Computed values

* CuPSe in Pnma, #62: r2SCAN meta-GGA RMS atomic displacement (Se, a axis, 298 K) 0.085 angstrom, rms displacement u_rms of Se along [010] at T = 298 K 0.100 angstrom, root-mean-square displacement of selenium along the c axis at 298 K 0.093 angstrom